Simulation summary

formula & space group & functional & energy above the convex hull [meV/atom] & cohesive energy of the solid [eV/atom] & D(E$_{F}$) [per eV per atom] & Sommerfeld constant without mass enhancement [mJ/(mol K²)] & D$_{calc}$ [g/cc] \\
\hline
LaNi2Ge & P63/mmc & r2SCAN & 34 & 4.84 & 0.63 & 5.92 & 7.56 \\
La$_{3}$Pd$_{3}$Ga & No. 12 & r2SCAN & 46 & 4.67 & 0.78 & 12.95 & 7.84 \\